## monoclinic O3Y2
r2SCAN+rVV10 results
unit cell volume: 408.9 Å³
number of atoms in the cell: 30
volume per atom: 13.63 Å³

## AlFeIr2 (#123)
r2SCAN meta-GGA results
conventional cell volume: 54.04 Å³
number of formula units Z: 1

## Cd2HgMgS4 (#121)
r2SCAN+rVV10 results
unit cell volume: 391.7 Å³
number of formula units Z: 2
volume per atom: 24.48 Å³

## F9Na2PbRb3 (#164)
r2SCAN meta-GGA results
unit cell volume (Z = 1): 258.0 Å³

## L10 FePd
AM05 results
unit-cell volume: 26.27 Å³
number of formula units Z: 1

## Co5Si3 (#65)
PET-OMat-S (machine-learned potential) results
cell volume V (16 atoms): 169.4 Å³

## Ga5LaNi2 (#71)
DFT (PBEsol) results
cell volume V: 263.8 Å³
number of atoms in the cell: 16

## CrHfN2 (#25)
DFT (PBE) results
cell volume (4 atoms): 40.25 Å³
volume per atom: 10.06 Å³

## Mg2S3TeZn2 (#8)
r2SCAN meta-GGA results
conventional cell volume (16 atoms): 373.3 Å³
volume per atom: 23.33 Å³

## CsCl-type AuZn
DFT (PBEsol) results
unit cell volume: 30.64 Å³
number of atoms in the cell: 2

## Li3Se3Tl (#221)
DFT (PBEsol) results
unit cell volume: 167.3 Å³
number of formula units Z: 1

## AsClI2Sb2 (#26)
PBE+D3(BJ) results
unit cell volume (12 atoms): 370.5 Å³

## Ca2N4TiZr (#99)
SevenNet-l3i5 (machine-learned potential) results
volume of the conventional unit cell: 120.3 Å³
number of formula units Z: 1
volume per atom: 15.04 Å³

## Sc2CF2 (P63mc)
r2SCAN+rVV10 results
volume of the conventional unit cell: 126.1 Å³
number of formula units Z: 2
volume per atom: 12.61 Å³

## MnNiP (#62)
DFT-LDA results
unit cell volume: 126.0 Å³
number of formula units Z: 4
volume per atom: 10.50 Å³

## AuBiSe2 (#156)
PET-OMat-S (machine-learned potential) results
cell volume V (Z = 1): 127.7 Å³